HSE06 predicts that a nickel dopant on an aluminum site (Ni_Al) in O-Al glass (40 at.% Al, balance O) (arithmetic mean over sites) (remark: this method failed its lab check; a learned potential made the glass) has a defect U_eff, charge state -1 of 3.70 eV.
HSE06 gives a tin dopant on an yttrium site (Sn_Y) in O-Y glass (40 at.% Y, balance O) (arithmetic mean over sites) (remark: this method failed its lab check; a learned potential made the glass) a defect U_eff, charge state 0 of -1.07 eV.
HSE06 gives an oxygen vacancy defect (Vac_O) in O-Al-Mg glass (28.6 at.% Al and 14.3 at.% Mg, balance O) (arithmetic mean over sites) (remark: this method failed its lab check; a learned potential made the glass) a defect U_eff, charge state +1 of -0.61 eV, a defect U_eff, charge state 0 of 2.07 eV and a defect U_eff, charge state -1 of -0.24 eV.